formula	symmetry	system	experiment	theory	calculated energy gap [eV]
Mn2PtGe	P4/mmm	-	-	HSE03	0.00
CuAu-ordered InGaP2	P-4m2	-	Ga0.5In0.5P (alloy, F-43m): band gap 1.98 eV	PBEsol	0.91
Sn4OSe3	Pmn21	-	-	HSE06	0.88
Bi2S3 (bismuth sulfide)	P31c	(0001) in-plane biaxial strain of -0.8%	unstrained Bi2S3 (orthorhombic, Pnma): band gap 1.3 eV	MN12-SX	1.74
Ba3NpNb2O9	P-3m1	-	-	HSE06	0.00
Sr3Pd2Ge4	-	(110) film, about 8 Å thick (on the ordered crystal's own axes), with Cu for the outermost Pd	-	PBEsol	0.00
TaAuAl	P-62m	-	-	PBEsol	0.00
HfTeS	P3m1	-	-	HSE06	0.33
Tl2PbCu(NO2)6	Fmmm	-	-	HSE06	2.19
K3MnO4 (potassium hypomanganate)	P213	-	-	HSE06	3.74
LuHI	R-3m	-	-	HSE06	0.00
Zr9O10	Amm2	-	-	HSE06	0.42